Simulation summary

Compound; Symmetry; Case; Functional; Remark; Result; experimental value
Mg2SiO4; P-3m1; +2.4% uniaxial strain along [1-100]; r²SCAN; -; "frequency of the lowest Γ-point optical mode (negative values denote imaginary frequencies) 154.7 1/cm; orientationally averaged electronic relative permittivity ε_r,∞ 2.705; mean long-wavelength refractive index 1.645"; unstrained Mg2SiO4 (forsterite): refractive index = 1.67 (at 589 nm, single value for birefringent crystal)
Hf2Nb2Pd; I4/mmm; -; r²SCAN; -; N(E_F) 0.81 per eV per atom; -
Mo5W; P4/mmm; -; optB86b-vdW; doubtful; DOS near E_F (about ±0.2 eV) 0.561 states/eV per atom; -
GeSe2; C222; -; rev-vdW-DF2; -; average volume per atom 26.2 Å^3/atom; -
NbW3Mo2; Imma; -; r²SCAN; -; "R(450 nm) 55 %; R(550 nm) 55 %; R(633 nm) 59 %; R(650 nm) 60 %"; -
PbBi4Te7; P-3m1; -; r2SCAN+rVV10; -; "average Pb vibrational frequency ω_av 59 1/cm; average Bi vibrational frequency ω_av 68 1/cm; average Te vibrational frequency ω_av 91 1/cm"; -
LaSn3(100) deposited on CaO(100); -; -; r2SCAN+rVV10; this method failed a lab check: work of separation; ideal work of separation 1.10 J/m^2; -
Mo4Fe4GeSi3; Pm; -; r²SCAN; -; "density 7.96 g/cc; E_hull (compound itself excluded from the hull) 50 meV per atom; cohesion energy 5.15 eV/atom; electronic density of states at the Fermi level N(E_F) 0.52 per eV per atom"; -
Mo2NCl7; P-1; -; r2SCAN+U+rVV10 shifted to the HSE06 gap; -; "computed E_onset − E_g 0.16 eV; photon energy hν at the 10 per micron onset of direct absorption 2.59 eV; α_direct at λ = 589 nm 1.1 per μm; ideal solar cell efficiency for a 0.5 μm thick absorber with direct absorption only 23.5 %"; -
AuP10; P-1; -; r2SCAN+rVV10; -; "distance to the convex hull 8 meV per atom; cohesion energy 3.60 eV/atom; density 3.59 g/cc; SOC-corrected formation energy -0.029 eV/atom"; -
Ag2HgGeTe4; I-4; calculated at 300 K; r2SCAN+rVV10; -; "lattice thermal conductivity along the a axis 0.44 W/(m K); b-direction phonon thermal conductivity k_ph 0.44 W/(m K); lattice thermal conductivity κ_l in the c direction 0.31 W/(m K)"; -
HfTiNi2Ge4; P4mm; -; r²SCAN; -; "magnitude of the Ti spin magnetic moment with spin-orbit coupling 0.19 Bohr magnetons; magnitude of the Ni spin magnetic moment with spin-orbit coupling 0.45 Bohr magnetons; total spin mag. moment incl. SO coupling 1.17 μB per formula unit"; -
GdNi12B6; R-3m; -; r²SCAN; -; computed band gap E_g 0.00 eV; -
Y3Te2S2; C2/m; -; r2SCAN+rVV10; -; "unscreened Drude plasma energy 2.95 eV; minimum unscreened ħω_p over polarizations 2.34 eV; lowest-energy plasmon 1.39 eV; transparency window width above the plasmon energy 0.66 eV; fraction of incident sunlight absorbed by an opaque specimen 69 %; visible light transmission (VLT) through a 10 nm film 68 %"; -
rhombohedral Sb; -; +0.5% equibiaxial strain in (11-20); HSE; -; computed band gap E_g 0.00 eV; unstrained Sb (amorphous): band gap = 0.1 eV
Pd3AuAl2; P2_1/m; -; r²SCAN; -; "shear modulus 58.9 GPa; Young's modulus E 158 GPa; Poisson's coefficient ν 0.34; density 10.7 g/cc; bulk modulus of elasticity 169 GPa; universal elastic anisotropy (A_U) 0.22"; -